First-principles data

[r²SCAN] ZrSiO4 (space group I4_1/amd): stabilization energy due to electron self-trapping = 0.57 eV, depth of the self-trapped electron level on Zr = 1.35 eV
[r2SCAN+rVV10] Rb5GaCl6 (space group C2/m): formation energy relative to the convex hull = 73 meV per atom, cohesive energy = 3.26 eV atom⁻¹, crystallographic density Dx = 2.92 g/cc
[r²SCAN] Y3NiAl2 (space group Pnma): ħω_p = 2.03 eV, square root of the mean-square Fermi velocity = 2.30 ×10⁵ m/s, figure of merit ρ0λ = 29.1 ×10⁻¹⁶ Ω m², lowest Drude plasma frequency = 1.51 eV, largest principal value of ωp = 2.52 eV, figure of merit ρλ along the optimal transport axis = 20.0 ×10⁻¹⁶ Ω m²
[PET-OMat-S (machine-learned potential)] CaNiCu2 (space group R3m): wavenumber of the lowest-lying optical phonon at the Brillouin zone centre (negative if imaginary) = 92.80 1/cm
[r²SCAN] TbRe2SiC (space group Cmcm): real part ε1 of the complex permittivity for 633 nm light = -0.73, imaginary part of the relative permittivity at 633 nm = 23
[r2SCAN+D3(BJ)] cubic double perovskite Sr2AlTaO6, substitutional Sc on the Ta site, 1 in 4: substitution energy = 4.1 eV
[DD-r2SCANH] AuAlS2 (space group P4_2/m): calculated direct gap Eg,dir = 5.208 eV
[AM05] BaCrV2O8 (space group P-3m1), on the lattice of BaMoV2O8: D(E) averaged from about 0.4 eV below to about 0.4 eV above EF = 0.279 states/eV per atom, spin polarisation near the Fermi level = 99.93 %, largest atomic spin magnetic moment = 1.821 Bohr magnetons